First-principles data

crystal; space group; case; measured; theory; remark; result
MnCoLiO4; Imma, orthorhombic; -; -; r2SCAN+U; -; "3d orbital population per Co atom (occupied states) 7.2; cobalt 3d band centre (filled states only, valence band top at zero) -1.86 eV; 3d orbital population per Mn atom (occupied states) 4.8; manganese 3d band centre (filled states only, valence band top at zero) -4.13 eV; 2p orbital population per O atom (occupied states) 5.0; oxygen 2p band centre (filled states only, valence band top at zero) -3.22 eV"
IrRh2Hf; P4/mmm, tetragonal; -; -; r²SCAN; -; "asymmetry parameter η of the Hf EFG tensor 0.00; main component Vzz of the EFG tensor at Rh -3.33 ×10²¹ V/m²; asymmetry parameter η of the Rh EFG tensor 0.22"
La2Si2O7; P1, triclinic; -; -; r2SCAN shifted to the HSE06 gap; -; "n(589 nm) at 19° from the b axis 1.81; refractive index at 589 nm at 33° to the c axis 1.81; n (λ = 589 nm, E at 28° to a) 1.84"
MoMgO4; P-1, triclinic; -; -; r²SCAN; -; incompressibility 130 GPa
In2CrGeSe6; C2/c; -; -; r2SCAN+rVV10; -; "electron m* at 19° relative to the a axis 1.4 mₑ; electron effective mass me* along the b direction 1.7 mₑ; electron effective mass at 19° from the normal to the ab plane 2.2 mₑ"
Cs3Np3SnS8; R-3m; 237Np Mössbauer spectrum; -; r2SCAN+rVV10; -; isomer shift at Np nuclei (NpAl2 standard) 12 mm/s
ReB2-type RuB2; P63/mmc, hexagonal; neutral ruthenium vacancy, Ru-rich; -; r²SCAN; -; "unrelaxed formation energy E_f 4.03 eV; total moment difference (final − initial) 0.0 μB"
LaMg2NbN4; Pmn21; Nb vacancy; -; DD-RSH-CAM; further charges may be stable; "(5-/1-) CTL above the VBM 2.96 eV; (5-/1-) CTL below the CBM 1.00 eV"
R-3m PdCoO2(0001) on Fm-3m CoSi2(111); -; -; -; r2SCAN+rVV10; -; "work of separation (WoS) 4.93 J m-2; shortest interatomic distance across the interface 2.21 Å; Φ(PdCoO2) − Φ(CoSi2) -0.749 eV"
AlMgCa; Imma, orthorhombic; -; -; r2SCAN+rVV10; -; "mass density 2.10 g/cc; formation energy ΔEcp relative to the most competing phases 36 meV/atom; E_coh 2.81 eV per atom; electronic density of states at the Fermi level N(EF) 0.55 per eV per atom"
Rh2Sr2Br; P63/mmc, hexagonal; -; -; r2SCAN+rVV10; -; "R at λ = 450 nm 44 %; R at λ = 550 nm 41 %; R at λ = 633 nm 39 %; R at λ = 650 nm 38 %"
Ga4AsBi3; I-42m, tetragonal; -; -; r²SCAN; without LO-TO splitting; highest-frequency Γ mode without LO–TO splitting 229 1/cm
VCuFr2S4; Fddd, orthorhombic; -; -; r2SCAN+rVV10; -; "Bader partial charge averaged over Fr sites 0.84 e; Bader partial charge averaged over Cu sites 0.51 e; Bader partial charge averaged over V sites 1.58 e; Bader partial charge averaged over S sites -0.94 e"
BaLa2Pt9; R-3m; -; -; r²SCAN; -; "unscreened plasma frequency 3.07 eV; square root of the mean-square Fermi velocity 3.29 ×10⁵ m/s; interconnect figure of merit ρλ 18.3 ×10⁻¹⁶ Ω m²; smallest principal plasma frequency 2.28 eV; Drude plasma energy (maximum over directions) 3.40 eV; resistivity × MFP along the best axis 15.0 ×10⁻¹⁶ Ω m²"
AlMoV2; Ama2, orthorhombic; -; -; r²SCAN; -; "unit-cell edge length a 4.867 Å; length of lattice vector b 6.729 Å; lattice constant c 6.931 Å; mass density 6.579 g/cc; nearest-neighbor distance averaged over all atoms 2.459 Å; mean interatomic distance between vanadium and its 14 nearest neighbouring atoms 2.814 Å"
MnMo2B2; P4/mbm, tetragonal; -; -; r2SCAN+rVV10; -; mean atomic volume 10.6 A^3/atom
GaBiO3; Pmc21, orthorhombic; at 300 kelvin; -; r²SCAN; -; "median vg of heat-carrying phonons along the κ_max direction 2.2 km/s; median lifetime of heat-carrying phonons along the direction of highest thermal conductivity 5.9 ps"
Ti2ZrN4; Cmcm, orthorhombic; -; -; HSE06+SOC; -; "intrinsic electrical conductivity in the a direction divided by the relaxation time at 300 K 9.9 ×10¹⁸ per Ω m s; intrinsic electrical conductivity in the a direction divided by the relaxation time at 600 K 12 ×10¹⁸ per Ω m s; intrinsic electrical conductivity in the a direction divided by the relaxation time at 900 K 15 ×10¹⁸ per Ω m s; undoped conductivity σ along lattice vector b divided by scattering time τ at 300 K 5.2 ×10¹⁸ per Ω m s; undoped conductivity σ along lattice vector b divided by scattering time τ at 600 K 6.7 ×10¹⁸ per Ω m s; undoped conductivity σ along lattice vector b divided by scattering time τ at 900 K 8.9 ×10¹⁸ per Ω m s"
α-MoNiO4; C2/m, monoclinic; -; band gap = 2.0 eV; r2SCAN+DMFT at 600 K with no U on the anions; -; "E(α = 5 μm⁻¹) in DMFT (insulator) 3.1 eV; solar-weighted absorptance of a 200 nm layer from dynamical mean-field theory 4.5 %; α_DMFT(λ = 633 nm) 0.0 per μm; DMFT reflectance at 633 nm 17 %; Eg (paramagnetic, DMFT optics) 3.0 eV"
OsZrSi; Pnma, orthorhombic; positive charge carriers (holes); -; r2SCAN+SOC; The undoped crystal's own electrons and holes change the coefficient by 10 μV/K or more up to 10²⁰ per cm³ at 300 K, up to 10²¹ at 600 K and up to 10²¹ at 900 K, and the second set's often at heavier doping and lower temperature too. Those values, of which some even have their sign reversed, hang on the overlap, and on giving electrons and holes the same relaxation time. HSE06 gives these bands a gap of 0.02 eV; "peak relaxation-time-normalized power factor at 300 K 11 ×10¹⁰ W/(m K² s); peak relaxation-time-normalized power factor at 600 K 16 ×10¹⁰ W/(m K² s); peak relaxation-time-normalized power factor at 900 K 5.0 ×10¹⁰ W/(m K² s)"
C10H12O8; P-1, triclinic; at 2 GPa; -; HSE06+D3; -; "unit-cell edge length a 4.730 Å; length of lattice vector b 6.955 Å; lattice constant c 8.361 Å; mass density 1.677 g/cc; nearest-neighbor distance averaged over all atoms 1.165 Å; distance from carbon to the closest atom in its first coordination shell 1.081 Å"
(101)-oriented rutile WO2 surface; -; 9.4 Å thick layer; -; GGA-PBEsol; -; density of states within about 0.2 eV of the Fermi energy 0.190 states/eV per atom
CuPS; P31; -; -; r2SCAN+rVV10; -; formation energy per atom -0.28 eV per atom
Ba2ZrO4(001) grown on LaYO3(100); -; -; -; r2SCAN+rVV10 with HSE06 band edges; -; "valence band step from LaYO3 to Ba2ZrO4 0.373 eV; conduction band step from LaYO3 to Ba2ZrO4 -1.37 eV"
LiHoS2; R-3m; holes; -; HSE; -; "Seebeck coefficient α for a doping density of 1e+18/cm³ at 300 K 574 μV K⁻¹; Seebeck coefficient α for a doping density of 1e+19/cm³ at 300 K 376 μV K⁻¹; Seebeck coefficient α for a doping density of 1e+20/cm³ at 300 K 179 μV K⁻¹; Seebeck coefficient α for a doping density of 1e+21/cm³ at 300 K 58 μV K⁻¹"
Pb2Bi2S5; P-3m1; sheet, 1 layer; -; HSE; -; calculated electronic band gap 1.40 eV
SnSe; Fmm2; at 1 GPa; -; r2SCAN+rVV10; -; softest optical mode frequency at q = 0 (negative if unstable) 21.17 1/cm
ScGa2Al; P4/mmm; -; -; r²SCAN; -; "stiffness coefficient c11 166 GPa; stiffness coefficient c12 39.7 GPa; stiffness coefficient c13 46.5 GPa; stiffness coefficient c33 189 GPa; stiffness coefficient c44 50.8 GPa; stiffness coefficient c66 59.7 GPa"
PdTi3S6; R-3; -; -; r²SCAN; -; "main component Vzz of the EFG tensor at S 4.86 ×10²¹ V/m²; asymmetry parameter η of the S EFG tensor 0.13; magnitude of e²qQ/h at the S site 8.16 MHz; highest nuclear quadrupole resonance frequency of sulfur 4.09 MHz"
α-Al2O3; R-3c; Zn on Al's site next to Zn on Al's site; -; HSE; -; "magnetic moment (q = 0) 2 μB; magnetic moment (q = -1) 1 μB; magnetic moment (q = -2) 0 μB"
Au2MgSr2; C2/m, monoclinic; -; -; r²SCAN; -; "mean Bader atomic volume of strontium 22.3 Å³; mean Bader atomic volume of magnesium 9.6 Å³; mean Bader atomic volume of gold 43.5 Å³"
RhAs2; P21/c, monoclinic; bands: r2scan, direction: fastest, kelvin: 300, field: 100, length: 50; -; Monte Carlo on r2SCAN's valleys; -; "electron vd,max 0.47 10⁷ cm/s; field required for 90% of maximum electron velocity 86 kV/cm; electron drift velocity under an applied field of 100 kV/cm 0.43 10⁷ cm/s; mean electron energy ⟨E⟩ (F = 100 kV/cm) 0.131 eV; average electron transit velocity for the first 50 nm traveled in a 100 kV/cm field 0.46 10⁷ cm/s; electron mobility parallel to the electric field (Monte Carlo) 350 cm² V⁻¹ s⁻¹"